Computed values

When BaAg(SO4)2 (P-1, No. 2) is calculated with DFT-r2SCAN, the B/G is 2.19, the longitudinal elastic wave velocity (vl) is 4.32 km/s, the vt is 2.30 km/s, the mean acoustic wave velocity is 2.57 km/s, the Debye temperature is 320 K and the κ_min is 0.87 W m-1 K-1.

We ran r2SCAN+U on LiCeP4O12 (C2/c) and found that its B/G is 1.69, its longitudinal elastic wave velocity (vl) is 5.52 km/s, its vt is 3.18 km/s, its mean acoustic wave velocity is 3.53 km/s, its Debye temperature is 447 K and its κ_min is 1.2 W m-1 K-1.

When Ba2YAlS5 (Cmc21) is calculated with r2SCAN+rVV10, the B/G is 1.89, the longitudinal elastic wave velocity (vl) is 4.54 km/s, the vt is 2.53 km/s, the mean acoustic wave velocity is 2.82 km/s, the Debye temperature is 283 K and the κ_min is 0.61 W m-1 K-1.

We ran DFT-r2SCAN on CoCrN2 (I-42d, No. 122) (remark: metallic, and in good metals electrons carry most of the heat) and found that its B/G is 3.30, its longitudinal elastic wave velocity (vl) is 6.99 km/s, its vt is 3.25 km/s, its mean acoustic wave velocity is 3.66 km/s, its Debye temperature is 499 K and its κ_min is 1.6 W m-1 K-1.

When Hf5In4Al (P4/mmm) is calculated with DFT-r2SCAN (remark: metallic, and in good metals electrons carry most of the heat), the B/G is 1.74, the longitudinal elastic wave velocity (vl) is 4.17 km/s, the vt is 2.38 km/s, the mean acoustic wave velocity is 2.65 km/s, the Debye temperature is 287 K and the κ_min is 0.66 W m-1 K-1.

When Hf4Mn3Ru (P4/mmm, No. 123) is calculated with DFT-r2SCAN (remark: metallic, and in good metals electrons carry most of the heat), the B/G is 1.94, the longitudinal elastic wave velocity (vl) is 4.44 km/s, the vt is 2.46 km/s, the mean acoustic wave velocity is 2.74 km/s, the Debye temperature is 320 K and the κ_min is 0.81 W m-1 K-1.

We ran DFT-r2SCAN on Ti3Cu2Zn (P4/mmm, No. 123) (remark: metallic, and in good metals electrons carry most of the heat) and found that its B/G is 2.55, its longitudinal elastic wave velocity (vl) is 5.61 km/s, its vt is 2.85 km/s, its mean acoustic wave velocity is 3.19 km/s, its Debye temperature is 388 K and its κ_min is 1.0 W m-1 K-1.

When BaPdIrO6 (P312) is calculated with DFT-r2SCAN, the B/G is 2.74, the longitudinal elastic wave velocity (vl) is 4.73 km/s, the vt is 2.34 km/s, the mean acoustic wave velocity is 2.63 km/s, the Debye temperature is 317 K and the κ_min is 0.86 W m-1 K-1.